Compound  Symmetry  Theory  Atomic volume [A^3/atom]
K₂MgAu₄S₄  Ibam, orthorhombic  DFT-r2SCAN  24.6
HfPdCu  P4/nmm, tetragonal  DFT-r2SCAN  16.0